First-principles data

We ran r²SCAN and r²SCAN+rVV10 on AgGaTeSe (I2<sub>1</sub>2<sub>1</sub>2<sub>1</sub>, #24) (remark: signs depend on the cell's orientation) and found that its Pockels coefficient (r41) is -5.09 pm/V, its Pockels coefficient (r52) is -4.93 pm/V and its Pockels coefficient (r63) is -4.41 pm/V.
We ran r²SCAN and r²SCAN+rVV10 on AsS<sub>2</sub> (C2, #5) (remark: signs depend on the cell's orientation) and found that its Pockels coefficient (r63) is 0.40 pm/V and its Pockels coefficient (r32) is 0.00 pm/V.
We ran r2SCAN on La<sub>3</sub>ScO<sub>6</sub> (Cmc2<sub>1</sub>, #36) (remark: signs depend on the cell's orientation) and found that its Pockels coefficient (r33) is 3.88 pm/V, its Pockels coefficient (r23) is -2.57 pm/V, its Pockels coefficient (r51) is -1.58 pm/V, its Pockels coefficient (r13) is -1.57 pm/V and its Pockels coefficient (r42) is -1.27 pm/V.
When TiP2S6 (R3) is calculated with r²SCAN and r²SCAN+rVV10 (remark: signs depend on the cell's orientation), the Pockels coefficient (r22) is -5.50 pm/V, the Pockels coefficient (r41) is 0.69 pm/V, the Pockels coefficient (r13) is 0.13 pm/V, the Pockels coefficient (r33) is -0.09 pm/V, the Pockels coefficient (r11) is -0.07 pm/V and the Pockels coefficient (r51) is 0.03 pm/V.
We ran r2SCAN on Ag3SI (R3) (remark: signs depend on the cell's orientation) and found that its Pockels coefficient (r11) is 1.73 pm/V, its Pockels coefficient (r33) is -1.42 pm/V, its Pockels coefficient (r51) is 0.84 pm/V, its Pockels coefficient (r22) is 0.80 pm/V, its Pockels coefficient (r13) is -0.37 pm/V and its Pockels coefficient (r41) is 0.31 pm/V.
We ran r²SCAN and r²SCAN+rVV10 on WSe2 (P-6m2) (remark: signs depend on the cell's orientation) and found that its Pockels coefficient (r22) is -0.23 pm/V.
We ran r²SCAN and r²SCAN+rVV10 on CdZnTe<sub>2</sub> (Cm, #8) (remark: signs depend on the cell's orientation) and found that its Pockels coefficient (r42) is -1.10 pm/V, its Pockels coefficient (r23) is -1.09 pm/V, its Pockels coefficient (r53) is 0.40 pm/V and its Pockels coefficient (r31) is 0.22 pm/V.
When ZnIn<sub>2</sub>TeSe<sub>3</sub> (P1, #1) is calculated with r²SCAN and r²SCAN+rVV10 (remark: signs depend on the cell's orientation), the Pockels coefficient (r53) is -0.25 pm/V, the Pockels coefficient (r62) is 0.24 pm/V, the Pockels coefficient (r21) is 0.20 pm/V, the Pockels coefficient (r12) is -0.15 pm/V, the Pockels coefficient (r61) is -0.05 pm/V and the Pockels coefficient (r42) is -0.04 pm/V.
We ran r2SCAN on MgScAlO<sub>4</sub> (R3m, #160) (remark: signs depend on the cell's orientation) and found that its Pockels coefficient (r22) is 0.86 pm/V, its Pockels coefficient (r33) is 0.59 pm/V, its Pockels coefficient (r13) is 0.27 pm/V and its Pockels coefficient (r51) is -0.01 pm/V.
We ran r2SCAN on lutetium scandium oxide (P6<sub>3</sub>cm, #185) (remark: signs depend on the cell's orientation) and found that its Pockels coefficient (r33) is -1.96 pm/V, its Pockels coefficient (r13) is 0.61 pm/V and its Pockels coefficient (r51) is 0.57 pm/V.
We ran r2SCAN on Y<sub>2</sub>MgS<sub>4</sub> (Cmc2<sub>1</sub>, #36) (remark: signs depend on the cell's orientation) and found that its Pockels coefficient (r13) is -2.64 pm/V, its Pockels coefficient (r33) is 1.54 pm/V, its Pockels coefficient (r51) is -1.01 pm/V, its Pockels coefficient (r42) is 0.36 pm/V and its Pockels coefficient (r23) is 0.01 pm/V.
We ran r2SCAN on CaBiGaB<sub>2</sub>O<sub>7</sub> (Cmm2, #35) (remark: signs depend on the cell's orientation) and found that its Pockels coefficient (r51) is -5.64 pm/V, its Pockels coefficient (r13) is -2.68 pm/V, its Pockels coefficient (r42) is 0.89 pm/V, its Pockels coefficient (r23) is 0.64 pm/V and its Pockels coefficient (r33) is -0.20 pm/V.